DFT results

We ran OFR2 on Na2YLaO4 (P2/m, #10) and found that its conventional cell volume (8 atoms) is 117.1 Å³ and its volume per atom is 14.64 Å³.

We ran r2SCAN+rVV10 on Ba2CdBi2 (Cmc21) and found that its conventional cell volume (Z = 4) is 786.8 Å³.

When TaWN2 (P3m1, #156) is calculated with DFT (LDA), the conventional cell volume (4 atoms) is 48.36 Å³ and the volume per atom is 12.09 Å³.

We ran DFT-PBEsol on Pd2AgAu (Fm-3m, #225) and found that its conventional cell volume (Z = 4) is 251.1 Å³ and its volume per atom is 15.69 Å³.

When TiCr (P21/m, #11) is calculated with DFT-r2SCAN, the conventional cell volume is 118.9 Å³ and the number of atoms in the cell is 8.

When α-quartz SiO2 (P3221, #154) is calculated with BLYP, the conventional cell volume (9 atoms) is 125.2 Å³.

We ran DFT-HSE06 on double perovskite Sr2CuTeO6 and found that its conventional cell volume (20 atoms) is 250.8 Å³.

We ran DFT-PBEsol on B20 CoGe (P213) and found that its conventional cell volume (Z = 4) is 95.79 Å³.

We ran r2SCAN+U on Rb7GdFe6O2(PO4)8 (P-1) and found that its conventional cell volume is 828.2 Å³ and its number of formula units Z is 1.

We ran DFT-PBEsol on L12 ScIn3 and found that its conventional cell volume is 88.87 Å³ and its number of formula units Z is 1.

When Pd4Au3 (Immm) is calculated with DFT-r2SCAN, the conventional cell volume is 224.0 Å³, the number of atoms in the cell is 14 and the volume per atom is 16.00 Å³.

We ran r2SCAN+rVV10 on NbAsS2 (R-3m, #166) and found that its conventional cell volume (hexagonal axes, Z = 6) is 488.2 Å³ and its volume per atom is 20.34 Å³.